Simulation summary

* La2 Rh4 Sb3 Y1 (P-4m2): r2SCAN meta-GGA La 5d partial density of states at the Fermi level per eV per La atom 0.76, La 4f partial density of states at the Fermi level per eV per La atom 0.090, Y 4d partial density of states at the Fermi level per eV per Y atom 0.63, Rh 4d partial density of states at the Fermi level per eV per Rh atom 0.51, Sb 5s partial density of states at the Fermi level per eV per Sb atom 0.027, Sb 5p partial density of states at the Fermi level per eV per Sb atom 0.38
* Al1 N3 Ti4 (P6_3/mmc): r2SCAN meta-GGA r2SCAN λ⟨ω²⟩ with spin-orbit correction where applied 240 meV², logarithmic average phonon frequency ω_log in r2SCAN, including any spin-orbit correction 36.3 meV
* Al4 Hf1 Zr1 (F-43m): r2SCAN meta-GGA bulk elastic modulus 125 GPa
* Ca1 Co1 O6 Si2 (C2/c): r2SCAN+U E(VB) − E(VB−1) in the spin channel of the valence-band maximum 0.05 eV
* Gd2CuO4 (gadolinium cuprate) (Cmce): r2SCAN meta-GGA E(VB) − E(VB−1) in the spin channel of the valence-band maximum 0.49 eV
* Ir1 Mn1 O6 Pb1 (P-31c): r2SCAN+U iridium 5d occupation number per atom 6.1, occupied Ir 5d band centre relative to the VBM -5.30 eV, oxygen 2p occupation number per atom 4.8, occupied O 2p band centre relative to the VBM -4.01 eV
* F1 P1 Sr1 Zn1 (P4/nmm), zinc-on-strontium antisite: r2SCAN with HSE06 band edges number of unpaired electrons per defect of charge 0 0.00, number of unpaired electrons per defect of charge -1 1, number of unpaired electrons per defect of charge -2 0.00
* thorium disulfide (100) covered by strontium sulfide (100): r2SCAN+rVV10 work of interfacial separation 0.334 J m-2, shortest distance across the interface 3.19 Å, dipole potential step across the interface -0.636 eV
* Hf6GeAs2 (P31m), Zr substituting for Hf (12-fold site), 1 in 18: r2SCAN meta-GGA lattice constant a 7.234 Å, unit cell dimension c 3.815 Å, doped-site bond distance d_avg, averaged over the 12 nearest neighbours 3.023 Å, volume change per atom 0.275 %
* Ba2VO3H (Immm): r2SCAN meta-GGA total magnetic moment per atom 0.0 Bohr magnetons per atom
* C2 Nb2 V1 (20-1) surface (C2/m), outermost layer Nb, subsurface NbC2: r2SCAN meta-GGA vertical relaxation of surface niobium (negative towards the centre of the slab) -0.12 Å
* In1 Sc3 Te6 Tl2 (C2/m): r2SCAN meta-GGA mass density 6.247 g/cm³, average nearest-neighbor distance ⟨dNN⟩ 3.068 Å, lattice constant a 7.364 Å, cell length b 12.75 Å, unit cell dimension c 8.426 Å, lattice parameter β (conventional cell) 106.9 deg
* Ca2 O8 Zr3 (C2/m): r2SCAN meta-GGA r2SCAN phonon thermal conductivity in the a direction at 300 K from Boltzmann transport theory 4.94 W/(m K), b-axis lattice thermal conductivity at 300 K from the Boltzmann transport equation with r2SCAN 6.75 W/(m K), lattice thermal conductivity along [001] at 300 K obtained by solving the BTE with r2SCAN force constants 7.36 W/(m K), thermal-conductivity-weighted median phonon mean free path at 300 K from r2SCAN BTE calculations 43.2 nm, isotopically pure average lattice thermal conductivity at 300 K (r2SCAN, BTE) 6.32 W/(m K), τ_4ph⁻¹/τ_tot⁻¹ for heat-carrying modes (r2SCAN-BTE, T = 300 K) 4.4 %
* H6 Pd1 Sr1 (R-3m), lattice parameters set to SrNiH6 values: DD-r2SCANH calculated Eg (direct) 3.675 eV
* Be1 Cd5 S4 Se2 (Cm): GW (G₀W₀@r2SCAN) calculated Eg (direct) 2.227 eV
* Al0.1875Ga0.8125N/gallium nitride heterojunction, pseudomorphic on GaN(0001): HSE06 + SOC CBO (GaN − Al0.1875Ga0.8125N) -0.211 eV, calculated band gap Eg of Al0.1875Ga0.8125N 3.572 eV, calculated band gap Eg of GaN 3.223 eV